Simulation summary

When Ru2VZr (space group No. 123) is calculated with vdW-DF (remark: another spin order may be lower), the total spin moment is 0.82 μB per formula unit. When NiBaC2 (space group No. 123) is calculated with DFT (PBEsol), the total spin moment is 0.00 μB per formula unit. We ran r2SCAN meta-GGA on NbCrC2 (space group No. 166) (remark: other calculations of this phase find no net moment) and found that its total spin moment is 2.16 μB per formula unit. We ran r2SCAN meta-GGA on Cu3LiN (space group No. 221) and found that its total spin moment is 0.00 μB per formula unit. We ran r2SCAN meta-GGA on tetrapotassium pyrophosphate (K4P2O7) (space group No. 160) and found that its total spin moment is 0.00 μB per formula unit. When AuLa2NaO6 (space group No. 14) is calculated with HSEsol, the total spin moment is 0.00 μB per formula unit. We ran DFT (PBEsol) on MnPSiO (space group No. 26) (remark: other calculations of this phase find no net moment) and found that its total spin moment is 3.66 μB per formula unit. We ran r2SCAN meta-GGA on CuKP (space group No. 194) and found that its total spin moment is 0.00 μB per formula unit. When Ni2TlSe3 (space group No. 164) is calculated with DFT (PBE), the total spin moment is 0.00 μB per formula unit. When Mn2TiNaKAs2O2 (space group No. 107) is calculated with r2SCAN meta-GGA, the total spin moment is 0.00 μB per formula unit. We ran HSE06 hybrid DFT on AlCa2SiAs (space group No. 194) and found that its total spin moment is 0.00 μB per formula unit. When RuMnAs4 (space group No. 10) is calculated with DFT (PBEsol) (remark: other calculations of this phase find no net moment), the total spin moment is 1.00 μB per formula unit. When V4Pb2O9F2 (space group No. 12) is calculated with r2SCAN meta-GGA, the total spin moment is 0.00 μB per formula unit. We ran r2SCAN meta-GGA on PtNiCo3Fe3 (space group No. 12) (remark: another spin order may be lower) and found that its total spin moment is 15.24 μB per formula unit. We ran r2SCAN meta-GGA on AlIrSc4 (space group No. 216) and found that its total spin moment is 0.35 μB per formula unit. We ran DFT (PBEsol) on BiSmO2Br2 (space group No. 99) (remark: other calculations of this phase find no net moment) and found that its total spin moment is 5.00 μB per formula unit. We ran r²SCAN+rVV10 on Er2TiS5 (space group Pnma) (remark: 4f moments left out) and found that its total spin moment is 0.00 μB per formula unit. When Ba5Ag2TeO14P2 (space group No. 166) is calculated with r2SCAN meta-GGA, the total spin moment is 0.00 μB per formula unit. When In5CoCe (space group No. 123) is calculated with rVV10, the total spin moment is 0.73 μB per formula unit. We ran r2SCAN meta-GGA on In2Au2Fe (space group No. 164) (remark: another spin order may be lower) and found that its total spin moment is 3.17 μB per formula unit. We ran r2SCAN meta-GGA on Cu2AgPSe4 (space group No. 31) and found that its total spin moment is 0.00 μB per formula unit. When Ga5Co6Cr (space group No. 164) is calculated with r2SCAN meta-GGA, the total spin moment is 0.00 μB per formula unit. We ran r2SCAN meta-GGA on La2NiP (space group P21/m) and found that its total spin moment is 0.00 μB per formula unit. We ran DFT (PBE) on NbRb2F6 (space group No. 164) and found that its total spin moment is 0.00 μB per formula unit. We ran r2SCAN meta-GGA on Al2CuNiSi2 (space group No. 166) and found that its total spin moment is 0.00 μB per formula unit. When CaLa2S4 (space group Cmc21) is calculated with r2SCAN meta-GGA, the total spin moment is 0.00 μB per formula unit. We ran HSEsol on GaIn2Cu3Se6 (space group No. 5) and found that its total spin moment is 0.00 μB per formula unit. We ran r2SCAN meta-GGA on TaYKCsO5 (space group No. 129) and found that its total spin moment is 0.00 μB per formula unit. When europium telluride (EuTe) (space group No. 225) is calculated with r²SCAN+rVV10, the total spin moment is 7.00 μB per formula unit. We ran r2SCAN meta-GGA on lithium indium telluride (LiInTe2) (space group No. 33) and found that its total spin moment is 0.00 μB per formula unit. When NaTl2TiI6 (space group P1) is calculated with r²SCAN+U+rVV10, the total spin moment is 1.0 μB per formula unit. When Fe4Mn4MgSr7O24 (space group No. 160) is calculated with r2SCAN meta-GGA, the total spin moment is 22.0 μB per formula unit.